At the GGA-PBEsol level, SiTe2 [I-42d] shows a unit cell volume of 388.4 Å³ and a number of formula units Z of 4.

According to GGA-PBEsol, Y₃Au₂Si [P4/mmm, no. 123] has a unit cell volume (6 atoms) of 131.8 Å³.

At the TM level, ZrTi2Al4 [I4/mmm] shows a unit cell volume (Z = 2) of 237.4 Å³ and a volume per atom of 16.96 Å³.

According to r2SCAN+rVV10, C₁₅H₁₁NO₂ [P2₁, no. 4] has a unit cell volume of 548.7 Å³ and a number of formula units Z of 2.

At the PBEsol+U level, Mg₅Y [P2/m, no. 10] shows a unit cell volume (6 atoms) of 143.9 Å³ and a volume per atom of 23.99 Å³.

According to r2SCAN+U, Li4Ni3F12 [R-3] has a unit cell volume (hexagonal axes) of 563.2 Å³ and a number of formula units Z of 3.

At the MS0 level, KRbI₂O₆ [Pm, no. 6] shows a unit cell volume (10 atoms) of 182.5 Å³.

According to GGA-PBEsol, LiBiSn₂O₆ [R3, no. 146] has a unit cell volume (hexagonal axes) of 378.6 Å³, a number of atoms in the cell of 30 and a volume per atom of 12.62 Å³.

At the PET-OMat-S (machine-learned potential) level, Cs2Tl3Cl5 [C2/m] shows a unit cell volume of 780.0 Å³ and a number of atoms in the cell of 20.

At the GGA-PBEsol level, TaNbC₂ [P4/mmm, no. 123] shows a unit cell volume of 43.92 Å³ and a number of formula units Z of 1.

According to CHGNet 0.3.0 (machine-learned potential), delafossite CuGaO₂ [R3̄m, no. 166] has a unit cell volume (hexagonal axes) of 136.5 Å³, a number of atoms in the cell of 12 and a volume per atom of 11.38 Å³.

At the PET-OMat-S (machine-learned potential) level, RbAu₄Al₆ [P6̄m2, no. 187] shows a unit cell volume (11 atoms) of 211.2 Å³.

At the r²SCAN level, TiMnRhAl [I4̄m2, no. 119] shows a unit cell volume of 114.7 Å³ and a number of formula units Z of 2.

At the MACE-MPA-0 (machine-learned potential) level, AgCd₂AlTe₄ [Pmm2, no. 25] shows a unit cell volume (Z = 1) of 276.6 Å³.

At the GGA-PBEsol level, SnPbAuCl₇ [P1, no. 1] shows a unit cell volume (10 atoms) of 272.7 Å³.

According to r2SCAN+rVV10, TiTa₂O₇ [Cm, no. 8] has a unit cell volume (60 atoms) of 794.4 Å³ and a volume per atom of 13.24 Å³.